First-principles data

Calculations on La3O6Pu [R-3, No. 148] with r²SCAN+U yield an energy above hull of 16 meV/atom and a density of 6.94 g/cm³.
Calculations on Li3O4U [I4/mmm, No. 139] with r²SCAN+U yield an energy above hull of 0.0 meV/atom and a density of 6.41 g/cm³.
With DFT (r2SCAN), we obtain for O7Ra3Ti2 [I4/mmm, No. 139] an energy above hull of 38 meV/atom, a cohesive energy of 6.00 eV/atom, a density of 8.12 g/cm³ and a formation energy with spin-orbit coupling of -3.194 eV/atom.
Calculations on hexagonal CsF3Ni with r²SCAN+U yield an energy above hull of 8 meV/atom and a density of 4.69 g/cm³.
With r²SCAN+U, we obtain for Na4NiO6Se [C2, No. 5] an energy above hull of 30 meV/atom and a density of 4.22 g/cm³.
With r²SCAN+U, we obtain for Cr2MoO6Y [R3, No. 146] an energy above hull of 78 meV/atom and a density of 5.72 g/cm³.
With r²SCAN+rVV10, we obtain for CsFe4HC13O13 [Cc, No. 9] an energy above hull of 389 meV/atom, a cohesive energy of 5.73 eV/atom and a density of 2.49 g/cm³.
With r²SCAN+rVV10, we obtain for AsPRb2Zn2 [P-6m2, No. 187] an energy above hull of 7 meV/atom, a cohesive energy of 2.49 eV/atom and a density of 4.22 g/cm³.